compound, symmetry, theory, unit cell volume (10 atoms) [Å³], volume per atom [Å³]
tetragonal GePt₂SbSr, P4/nmm, PET-OMAD-S (machine-learned potential), 210.8, 21.08